1. YScSi (yttrium scandium silicide) (P4/nmm, no. 129): DFT (LDA) unit cell volume 128.2 Å³, number of atoms in the cell 6, volume per atom 21.37 Å³
2. CaRhAl4Si2 (calcium rhodium aluminum silicide) (P4/mmm, no. 123): DFT-HSE06 unit cell volume (8 atoms) 141.9 Å³
3. Ta2Se5 (tantalum selenide) (Pmmn, no. 59): rVV10 unit cell volume (Z = 2) 455.6 Å³
4. AgCu6Ge (silver copper germanide) (P-6m2, no. 187): DFT-PBEsol unit cell volume 99.57 Å³, number of atoms in the cell 8, volume per atom 12.45 Å³
5. intermetallic Ti2Rh2In (P4/mbm, no. 127): MACE-MPA-0 (machine-learned potential) unit cell volume (Z = 2) 164.5 Å³
6. Sm2Mn2O7 (samarium manganese oxide) (Fd-3m, no. 227): DFT-r2SCAN unit cell volume (Z = 8) 1016 Å³
7. chalcopyrite As2SiZn: PET-OMat-S (machine-learned potential) unit cell volume (Z = 4) 355.9 Å³, volume per atom 22.25 Å³
8. intermetallic Ti4W2AlSn (R-3m, no. 166): SevenNet-l3i5 (machine-learned potential) unit cell volume (hexagonal axes) 399.9 Å³, number of atoms in the cell 24, volume per atom 16.66 Å³
9. spinel CdGa2O4 (Fd-3m): DFT-PBEsol unit cell volume (56 atoms) 640.1 Å³, volume per atom 11.43 Å³
10. bct Si (I4/mmm, no. 139): MS1 unit cell volume (8 atoms) 170.6 Å³, volume per atom 21.33 Å³
11. CGeSiTa (R3m, no. 160): WC unit cell volume (hexagonal axes) 199.3 Å³, number of atoms in the cell 12
12. FeCuP (iron copper phosphide) (P4/nmm, no. 129): DFT-PBEsol unit cell volume 69.95 Å³, number of atoms in the cell 6
13. intermetallic La3Ni2IrZn3 (P-6, no. 174): DFT-PBEsol unit cell volume (9 atoms) 175.1 Å³
14. LiLuO2 (lithium lutetium oxide) (R-3m, no. 166): DFT-PBE unit cell volume (hexagonal axes, Z = 3) 142.4 Å³
15. HSSc (P-6m2, no. 187): DFT-r2SCAN unit cell volume (3 atoms) 37.38 Å³
16. Nb5Sb2Si (I4/mcm, no. 140): DFT-r2SCAN unit cell volume 576.0 Å³, number of atoms in the cell 32